DFT results

1. burpalite (ZrCaNa₂Si₂O₇F₂), N on the O site, site 4e at 0.13 0.65 0.84: r2SCAN with HSE06 band edges unpaired electrons (charge +1) 2, unpaired electrons (charge 0) 1, unpaired electrons (charge -1) 0.00
2. gamma-Ge3N4 (space group Fd-3m), Ge vacancy, site 16d at 0.5 0.5 0.5: r2SCAN with HSE06 band edges unpaired electrons (charge +4) 0.00, unpaired electrons (charge +3) 1, unpaired electrons (charge +2) 0.00, unpaired electrons (charge +1) 1, unpaired electrons (charge 0) 0.00, unpaired electrons (charge -1) 3
3. cubic antiperovskite SnSr₃O, B on the Sn site: r2SCAN+rVV10 with HSE06 band edges unpaired electrons (charge 0) 1, unpaired electrons (charge -1) 0.00
4. MgSi₂B₁₂ (space group Pnma, no. 62), In on the Si site, site 4c at 0.08 0.25 0.87: r2SCAN with HSE06 band edges (remark: further charges may be stable) unpaired electrons (charge 0) 1, unpaired electrons (charge -1) 0.00
5. rock-salt SrSe (space group Fm-3m), Li on Sr's site: r2SCAN+rVV10 with HSE06 band edges (remark: further charges may be stable) unpaired electrons (charge 0) 1, unpaired electrons (charge -1) 0.00
6. Ag2MgSiS4 (space group I-4), Al on Si's site: r2SCAN with HSE06 band edges unpaired electrons (charge 0) 1, unpaired electrons (charge -1) 0.00
7. Sr2RhTaO6 (space group I4/m), Ta vacancy: r2SCAN with HSE06 band edges (remark: further charges may be stable) unpaired electrons (charge -4) 1, unpaired electrons (charge -5) 0.00
8. Si₂CN₄ (space group Aea2, no. 41), Al on the Si site: r2SCAN with HSE06 band edges (remark: further charges may be stable) unpaired electrons (charge 0) 1, unpaired electrons (charge -1) 0.00